DFT results

Q: What does r2SCAN with HSE06 band edges give for titanium on the magnesium site in TiMg3BaN4 (space group Cm, #8) (site at 0.65 0 0.83, multiplicity 2, Wyckoff letter a)?
A: The transition level above valence band (+2/+1) is 2.44 eV and the transition level below conduction band (+2/+1) is 0.89 eV.

Task: estimate the DFT (r2SCAN) result for La2Mg4FeCu (space group Amm2).
Answer: net moment 0.24 μB/atom